First-principles data

LaIr2In2 [I4/mmm, tetragonal] / r2SCAN / cell volume V (Z = 2): 221.4 Å³
ordered ZrSiSe0.5S0.5 [P4mm, tetragonal] / r2SCAN / cell volume V (6 atoms): 108.7 Å³
Ba2ZrTiO6 [P4mm, tetragonal] / MACE-MPA-0 (machine-learned potential) / cell volume V: 144.7 Å³ / number of formula units Z: 1
BaZrP2 [I4/mcm, tetragonal] / r2SCAN / cell volume V (Z = 4): 438.6 Å³
LuVAg [Fmm2] / PBEsol / cell volume V (12 atoms): 228.2 Å³ / volume per atom: 19.02 Å³
Sb2Sr2ZnFe2O8 [I4/mmm, tetragonal] / PBE+D3(BJ) / cell volume V: 403.9 Å³ / number of atoms in the cell: 30
tellurium [Pm-3m, cubic] / r2SCAN / cell volume V (1 atom): 32.38 Å³
CaPdSi2Ge [I4mm, tetragonal] / HSE06 / cell volume V (10 atoms): 183.4 Å³ / volume per atom: 18.34 Å³
Sb5AsP6 [P31m] / r2SCAN+D4 / cell volume V (12 atoms): 326.2 Å³ / volume per atom: 27.18 Å³
MgGe2O3 [P4mm, tetragonal] / LDA / cell volume V: 167.4 Å³ / number of atoms in the cell: 12 / volume per atom: 13.95 Å³
MgIn2Te3 [Immm, orthorhombic] / r2SCAN+rVV10 / cell volume V (Z = 2): 343.3 Å³ / volume per atom: 28.61 Å³
BaCe3O4Cl4 [P4mm, tetragonal] / PBE / cell volume V: 239.8 Å³ / number of atoms in the cell: 12
sodium hydrogen selenide [R-3m, rhombohedral] / r2SCAN+rVV10 / cell volume V (hexagonal axes): 338.2 Å³ / number of formula units Z: 6 / volume per atom: 18.79 Å³
Mg3AlCd3 [Cm] / PET-OMat-S (machine-learned potential) / cell volume V: 300.2 Å³ / number of formula units Z: 2
Ti3Zn2Ga [P4/mmm, tetragonal] / PBEsol / cell volume V (Z = 1): 89.40 Å³
Li2MnTeO6 [P-31c, trigonal] / PBE / cell volume V (Z = 2): 215.0 Å³
Na3MgHP2O8 [P-1] / HSE06 / cell volume V: 163.8 Å³ / number of atoms in the cell: 15 / volume per atom: 10.92 Å³
zinc-blende aluminum phosphide / GFN1-xTB (tight binding) / cell volume V: 172.0 Å³ / number of formula units Z: 4
Cd12Ge17B8O58 [P-4] / BLYP / cell volume V: 1132 Å³ / number of atoms in the cell: 95 / volume per atom: 11.92 Å³
Ag5Al4 [I4/mmm] / PBEsol / cell volume V (18 atoms): 290.3 Å³
pseudobrookite-type aluminum titanate / PBEsol / cell volume V: 325.2 Å³ / number of formula units Z: 4
Ca2Pt2Al [Immm, orthorhombic] / BLYP / cell volume V: 224.4 Å³ / number of atoms in the cell: 10
CsBa2Cl5 [I4/mcm, tetragonal] / PBE / cell volume V (32 atoms): 1139 Å³
Sr4V4O11 [Pm, monoclinic] / r2SCAN / cell volume V (19 atoms): 233.9 Å³
NbSb7F40 [P-1] / rev-vdW-DF2 / cell volume V: 709.4 Å³ / number of atoms in the cell: 48
Na3CoCr3O8 [R-3m, rhombohedral] / r2SCAN+U / cell volume V (hexagonal axes): 477.9 Å³ / number of formula units Z: 3
La4PdAg3 [P4/mmm, tetragonal] / PBEsol / cell volume V (8 atoms): 205.4 Å³ / volume per atom: 25.68 Å³
WMoNiAl [F-43m, cubic] / PBEsol / cell volume V (Z = 4): 223.8 Å³ / volume per atom: 13.98 Å³
Sc10CoRu [P-1] / PBEsol / cell volume V (12 atoms): 251.2 Å³
KNa4FeO4 [Pbca] / r2SCAN+U / cell volume V (80 atoms): 1173 Å³
Sc2NiAs [Amm2] / PBEsol / cell volume V (8 atoms): 137.5 Å³ / volume per atom: 17.19 Å³
ZnNi4O5 [I4/m] / r2SCAN / cell volume V (20 atoms): 183.2 Å³